Calculated properties

DFT (LDA) predicts that RuW2NbO8 (space group Cmmm) has a volume of the conventional unit cell of 261.8 Å³ and a number of atoms in the cell of 24.